[r2SCAN] CeAgNSe [P4/nmm, no. 129]: nearest neighbours (Ce–N) = 2.29 Å, nearest neighbours (Ag–Se) = 2.77 Å
[r2SCAN+rVV10 shifted to the HSE06 gap] MgZn2Te3 [Cc, no. 9]: calculated onset above band gap = 0.04 eV, onset of direct absorption at 10 per μm = 3.46 eV, direct absorption at 589 nm = 0.00 per μm, efficiency of an ideal solar cell 0.5 μm thick by direct absorption = 9.7 %
[r2SCAN+rVV10] Y7InSe5 [Cmcm, no. 63]: plasma frequency = 2.35 eV, rms Fermi velocity = 3.13 ×10⁵ m/s, resistivity times mean free path = 30.3 ×10⁻¹⁶ Ω m², lowest plasma frequency = 1.75 eV, highest plasma frequency = 2.70 eV, resistivity times mean free path along best axis = 23.3 ×10⁻¹⁶ Ω m²
[r2SCAN+rVV10] Sr5LaTe6 [C2/m, no. 12]: plasma frequency = 2.35 eV, rms Fermi velocity = 5.47 ×10⁵ m/s, resistivity times mean free path = 50.0 ×10⁻¹⁶ Ω m², lowest plasma frequency = 2.24 eV, highest plasma frequency = 2.52 eV, resistivity times mean free path along best axis = 43.4 ×10⁻¹⁶ Ω m²
[r2SCAN] Sc8CTe4S3 [R-3m, no. 166]: formation energy = -1.56 eV per atom
[r2SCAN] Ag2AsS2 [Pc]: band centre from the valence band top (filled shells, S 3p) = -3.83 eV
[r2SCAN] La2Mg4RhAg [Amm2, no. 38]: bulk modulus = 49 GPa
[r2SCAN+rVV10] C36H34N2NiO6 [P-1, no. 2]: quadrupole coupling size (Ni) = 13.6 MHz, highest NQR line (Ni) = 7.55 MHz
[PBEsol] LuScSe2 [R3m, no. 160]: bulk modulus = 91 GPa
[r2SCAN] NbO2 [I41/a], at 300 K: frequency below which heat is carried in 100 nm grains (50%) = 95 cm-1, frequency below which heat is carried in 100 nm grains (90%) = 250 cm-1
[r2SCAN+rVV10 with HSE06 band edges] Ag2CdSnS4 [Pc, no. 7], Al_Sn, growth conditions most conducive to defect formation (remark: further charges may be stable): formation energy with Fermi level in mid gap = 0.42 eV
[r2SCAN+U] MgZnNiTi3O9 [P3]: bulk modulus = 191 GPa
[HSE06] Na2CaNpF8 [I-4m2]: calculated band gap = 4.12 eV
[r2SCAN+rVV10] Sc4SnSbTe2 [P2/m, no. 10]: calculated band gap with spin-orbit coupling = 0.00 eV
[r2SCAN+U+rVV10 shifted to the HSE06 gap] C12H18Mn3N4O18 [P-1]: calculated onset above band gap = 0.14 eV, onset of direct absorption at 10 per μm = 3.90 eV, direct absorption at 589 nm = 0.00 per μm, efficiency of an ideal solar cell 0.5 μm thick by direct absorption = 3.9 %
[r2SCAN+U] Sr3MnSn2O9 [P-3m1], (01-11) surface, ending in Sr3O3 over MnSn2O6, from the bulk band edges: surface electron affinity = 2.86 eV
[r2SCAN+D4] Bi2Mo2O9 [P21/c] (remark: without LO-TO splitting): highest zone-center phonon frequency = 923 cm⁻¹
[r2SCAN] interface between Rh2Ge and silicon (110): interface energy = -1.38 J/m²
[MS-B86bl] Ga3Al4P2As5 [I-4m2, no. 119], Zn_Al (next to 2 As and 2 P), site fraction 1/8 (remark: doubtful: it includes the strain energy of another functional's geometry): substitution energy = 1.53 eV
[r2SCAN] LaMn10Si2 [C2, no. 5]: states at the Fermi level per eV per atom of its element (La 5d) = 0.62, states at the Fermi level per eV per atom of its element (La 4f) = 0.099, states at the Fermi level per eV per atom of its element (Mn 3d) = 0.67, states at the Fermi level per eV per atom of its element (Si 3p) = 0.23
[r2SCAN] MoFe2Ni [I-4m2, no. 119]: quadrupole coupling size (Ni) = 7.26 MHz, highest NQR line (Ni) = 3.63 MHz
[HSE06] RbCa2Cl5 [Immm, no. 71], shear strain of +2.4% between the [010] and [100] directions: lowest optical phonon at the zone centre (negative if imaginary) = 32.48 cm⁻¹
[HSE06] Zn3Ga2Si3N8 [Cmm2, no. 35], Sb_Zn (4-fold site), site fraction 1/6 (remark: doubtful: the moment doesn't fit the electron count, so bands are partly filled on this k-mesh): calculated gap between filled and empty levels = 0.000 eV, net spin moment of the cell = 0.750 μB, largest spin moment on one atom = 0.346 μB
[r2SCAN+rVV10] cubic barium stannate (100) on top of cubic strontium oxide (100): work of separation = 1.25 J/m², shortest distance across = 2.25 Å, interface dipole = 2.72 eV
[r2SCAN+rVV10] Rb3Mg2SnBr9 [P-3m1, no. 164]: mean electron effective mass = 0.35 electron masses
[r2SCAN+SOC] MgNiRh4Al2 [P4/mmm]: magnetic anisotropy constant = -0.19 MJ/m³, magnetic anisotropy energy = -0.12 meV per magnetic atom, spin magnetisation = 0.25 T
[r2SCAN] Ga7P4Sb3 [R3m, no. 160], under biaxial strain of +1.5% in the (11-20) plane, other dimensions fixed: energy relative to the unstrained cell = 5.091 meV/atom, mean in-plane stress, positive in tension = 2.369 GPa
[r2SCAN+rVV10 with HSE06 band edges] film of tetragonal molybdenum dioxide (100) on tetragonal barium peroxide (110) (remark: this method failed a lab check: a barrier's change between two metals on one substrate): electron barrier = 2.80 eV, hole barrier = 1.06 eV
[PBEsol+D3(BJ)] Li4HF3 [Pm-3m, no. 221], shear strain of +2.25% between the [110] and [001] directions: mean electronic relative permittivity = 2.368, long-wavelength refractive index (mean over directions) = 1.539
[r2SCAN] SrScCu2 [P4/mmm, no. 123]: electrons per atom (filled shells, Sc 3d) = 2.0, band centre from the Fermi level (filled shells, Sc 3d) = -1.79 eV, electrons per atom (filled shells, Cu 3d) = 9.8, band centre from the Fermi level (filled shells, Cu 3d) = -3.14 eV
[r2SCAN+rVV10] LaY2As3 [P-3m1, no. 164]: sunlight absorbed by an opaque piece = 63 %, daylight through a 10 nm film = 42 %, width of hyperbolic range = 0.00 eV, mean interband ε2 from 800 to 2500 nm = 7.7
[r2SCAN+SOC] Zr2Pt2AlSb [I-42d], holes (remark: The undoped crystal's own electrons and holes change the coefficient by 10 μV/K or more up to 10¹⁸ per cm³ at 900 K, and the second set's often at heavier doping and lower temperature too. Those values hang on the gap, and on giving electrons and holes the same relaxation time. HSE06 gives these bands a gap of 1.33 eV): highest power factor over relaxation time (300 K) = 9.9 ×10¹⁰ W/(m K² s), highest power factor over relaxation time (600 K) = 19 ×10¹⁰ W/(m K² s), highest power factor over relaxation time (900 K) = 24 ×10¹⁰ W/(m K² s)